## LiSrMgAu2 in I-4m2
r²SCAN results
hull distance: 0.0 meV/atom
cohesive energy: 3.03 eV/atom
D(EF): 0.41 per eV per atom
unenhanced Sommerfeld coefficient γ: 4.90 mJ/(mol K²)
ρ: 7.52 g/cm3
E_form (SOC): -0.654 eV/atom

## Ti4CO in I41md
r²SCAN results
hull distance: 5 meV/atom
cohesive energy: 6.25 eV/atom
D(EF): 0.35 per eV per atom
unenhanced Sommerfeld coefficient γ: 4.92 mJ/(mol K²)
ρ: 4.82 g/cm3

## CeAu2Al2 in P4/nmm, No. 129
r²SCAN results
S_vib(50 K): 32.0 J/(mol K)
S_vib(100 K): 78.0 J/(mol K)
S_vib(200 K): 146.0 J/(mol K)
S_vib(298 K): 191.5 J/(mol K)
S_vib(600 K): 275.5 J/(mol K)
S_vib(1000 K): 339.0 J/(mol K)

## Sr2Ni4ZnSb3 in P-4m2, No. 115
r²SCAN results
hull distance: 38 meV/atom
cohesive energy: 3.67 eV/atom
D(EF): 0.53 per eV per atom
unenhanced Sommerfeld coefficient γ: 12.4 mJ/(mol K²)
ρ: 7.09 g/cm3
E_form (SOC): -0.533 eV/atom

## Sc4CoAl3 in P4/mmm, No. 123
r²SCAN results
hull distance: 0.0 meV/atom
cohesive energy: 4.41 eV/atom
D(EF): 0.36 per eV per atom
unenhanced Sommerfeld coefficient γ: 6.88 mJ/(mol K²)
ρ: 3.61 g/cm3

## Sr2IrB10 in Pbam, No. 55
r²SCAN results
hull distance: 91 meV/atom
cohesive energy: 6.06 eV/atom
D(EF): 0.19 per eV per atom
unenhanced Sommerfeld coefficient γ: 5.9 mJ/(mol K²)
ρ: 5.53 g/cm3
E_form (SOC): -0.475 eV/atom

## MnP-type vanadium(II) sulfide (VS), +1% biaxial strain in (001), no Poisson relaxation
PBEsol+DMFT results
Sommerfeld coefficient γ: 7.342 mJ/(mol K²)

## Zr3NbS8 in R-3m, No. 166
PBEsol+DMFT results
Sommerfeld coefficient γ: 13.40 mJ/(mol K²)

## LaMg2CuAu4 in R-3m
r²SCAN results
hull distance: 97 meV/atom
cohesive energy: 3.68 eV/atom
D(EF): 0.42 per eV per atom
unenhanced Sommerfeld coefficient γ: 7.84 mJ/(mol K²)
ρ: 10.9 g/cm3
E_form (SOC): -0.576 eV/atom

## SrEuAuBi in F-43m, No. 216
r²SCAN+rVV10 results
hull distance: 52 meV/atom
cohesive energy: 3.64 eV/atom
D(EF): 0.04 per eV per atom
unenhanced Sommerfeld coefficient γ: 0.36 mJ/(mol K²)
ρ: 8.96 g/cm3
E_form (SOC): -0.944 eV/atom

## Ti2VS4Te2 in P3m1
PBEsol+DMFT results
Sommerfeld coefficient γ: 28.674 mJ/(mol K²)

## Ru2IrCo3Ni2 in Pmmm, No. 47, (001) plane strained biaxially by +0.75%
PBEsol+DMFT results
Sommerfeld coefficient γ: 87.60 mJ/(mol K²)

## MgCu2Zn in Fm-3m
r²SCAN results
hull distance: 69 meV/atom
cohesive energy: 2.84 eV/atom
D(EF): 0.26 per eV per atom
unenhanced Sommerfeld coefficient γ: 2.44 mJ/(mol K²)
ρ: 6.65 g/cm3

## CoIrF6 in R-3, No. 148
r²SCAN+U results
S_vib(50 K): 16.0 J/(mol K)
S_vib(100 K): 52.8 J/(mol K)
S_vib(200 K): 127.2 J/(mol K)
S_vib(298 K): 187.2 J/(mol K)
S_vib(600 K): 312.0 J/(mol K)
S_vib(1000 K): 410.4 J/(mol K)

## Mg4Au5Bi in P4/mmm, No. 123
r²SCAN results
hull distance: 49 meV/atom
cohesive energy: 3.09 eV/atom
D(EF): 0.29 per eV per atom
unenhanced Sommerfeld coefficient γ: 6.8 mJ/(mol K²)
ρ: 11.36 g/cm3
E_form (SOC): -0.455 eV/atom

## HfNiRhAl in F-43m, No. 216
r²SCAN results
hull distance: 54 meV/atom
cohesive energy: 5.83 eV/atom
D(EF): 0.31 per eV per atom
unenhanced Sommerfeld coefficient γ: 2.96 mJ/(mol K²)
ρ: 10.37 g/cm3
E_form (SOC): -0.822 eV/atom